Calculated properties

trigonal TlZnInCl6 (P312, No. 149) was studied in HSE06, where its cell volume equals 266.8 Å³, its number of formula units Z equals 1 and its volume per atom equals 29.65 Å³.
Within PBEsol, orthorhombic Pd6AlSn (Amm2, No. 38) is found to have a cell volume of 719.7 Å³, a number of atoms in the cell of 48 and a volume per atom of 14.99 Å³.
Within PBE+D3(BJ), trigonal VPBr (P3m1, No. 156) is found to have a volume of the unit cell (Z = 1) of 56.44 Å³.
tetragonal AgAuCu2In8 (P422, No. 89) was studied in PET-OMat-S (machine-learned potential), where its conventional cell volume equals 262.0 Å³ and its number of formula units Z equals 1.
Within PBEsol, tetragonal Pt5Ni4Co (P4/mmm, No. 123) is found to have a conventional cell volume of 128.4 Å³, a number of formula units Z of 1 and a volume per atom of 12.84 Å³.
cubic MgO (magnesia) (F-43m, No. 216) was studied in LDA, where its unit cell volume equals 94.26 Å³ and its number of atoms in the cell equals 8.
Within r2SCAN, hexagonal Fe3GaGe2 (P6/mmm, No. 191) is found to have a unit cell volume of 87.18 Å³ and a number of formula units Z of 1.
monoclinic InAl2GaAs2Sb2 (Pm, No. 6) was studied in PET-OMAD-S (machine-learned potential), where its unit cell volume (8 atoms) equals 216.7 Å³.
Ta3Au2 (I4/mmm) was studied in MACE-MPA-0 (machine-learned potential), where its cell volume V (10 atoms) equals 177.8 Å³ and its volume per atom equals 17.78 Å³.
orthorhombic BeCd2MgSe4 (Pmm2, No. 25) was studied in PET-OMat-S (machine-learned potential), where its unit cell volume equals 204.6 Å³ and its number of atoms in the cell equals 8.
triclinic Ag5In2 (P-1, No. 2) was studied in r2SCAN, where its cell volume V (7 atoms) equals 130.9 Å³.
triclinic C10H14B2Cl4CuN2O4 (P-1, No. 2) was studied in r2SCAN+rVV10, where its unit-cell volume equals 780.7 Å³ and its number of atoms in the cell equals 74.
tetragonal YIn2AlN4 (P4/mmm, No. 123) was studied in PBEsol, where its cell volume V equals 98.07 Å³ and its number of formula units Z equals 1.
Within HSEsol, orthorhombic Zr8Se3S (Imm2, No. 44) is found to have a volume of the conventional unit cell of 498.5 Å³ and a number of formula units Z of 2.
scheelite-type NaIO4 (I41/a) was studied in r2SCAN+rVV10, where its cell volume (Z = 4) equals 324.0 Å³ and its volume per atom equals 13.50 Å³.
2H-gallium antimonide was studied in r2SCAN, where its volume of the conventional unit cell (Z = 2) equals 115.3 Å³.
tetragonal HfGeO4 (hafnium germanate) (I41/amd, No. 141) was studied in r2SCAN, where its unit-cell volume (Z = 4) equals 278.5 Å³.
Within r2SCAN+U, orthorhombic NaMn2O4 (Pmmn, No. 59) is found to have a volume of the conventional unit cell (28 atoms) of 332.1 Å³.
Within r2SCAN+rVV10, monoclinic Pd2Sn2Se5S (Cm, No. 8) is found to have a cell volume of 519.7 Å³, a number of atoms in the cell of 20 and a volume per atom of 25.99 Å³.
hexagonal Sr3Cr2WO9 (P63/mmc, No. 194) was studied in PBE+U, where its unit-cell volume (30 atoms) equals 387.3 Å³ and its volume per atom equals 12.91 Å³.
Within PBEsol, MoPt2 (Immm) is found to have a volume of the conventional unit cell (Z = 2) of 89.18 Å³ and a volume per atom of 14.86 Å³.
Within SevenNet-0 (machine-learned potential), fcc copper is found to have a conventional cell volume (4 atoms) of 47.14 Å³ and a volume per atom of 11.79 Å³.
Within MS2, orthorhombic Sr4V2O4(Se2O5)(SeO3)4 (Fdd2, No. 43) is found to have a conventional cell volume (264 atoms) of 4010 Å³ and a volume per atom of 15.19 Å³.
monoclinic Bi3ScS6 (P21/m, No. 11) was studied in r2SCAN+rVV10, where its unit cell volume equals 460.8 Å³, its number of formula units Z equals 2 and its volume per atom equals 23.04 Å³.
ZnTlAlS4 (I-4) was studied in PET-OMAD-S (machine-learned potential), where its conventional cell volume (14 atoms) equals 308.9 Å³.
tetragonal YCr (P4/nmm, No. 129) was studied in r2SCAN, where its cell volume V equals 1158 Å³ and its number of atoms in the cell equals 48.
tetragonal Pr3Si6N11 (P4bm, No. 100) was studied in r2SCAN+rVV10, where its unit-cell volume (40 atoms) equals 495.2 Å³ and its volume per atom equals 12.38 Å³.
Within r2SCAN, monoclinic Cs9Sc(BO3)4 (C2, No. 5) is found to have a unit cell volume (52 atoms) of 1193 Å³.
tetragonal Ti2Fe4GaAs (P4/mmm, No. 123) was studied in r2SCAN, where its volume of the unit cell (8 atoms) equals 94.48 Å³.
tetragonal In4SbAsP2 (P-42m, No. 111) was studied in PBE+D3(BJ), where its cell volume equals 230.5 Å³ and its number of formula units Z equals 1.
tetragonal Y5Ru (P4/mmm, No. 123) was studied in r2SCAN, where its conventional cell volume equals 174.1 Å³ and its number of atoms in the cell equals 6.
Within PBE, rock salt silver(I) chloride (Fm-3m, No. 225) is found to have a unit cell volume (8 atoms) of 176.6 Å³.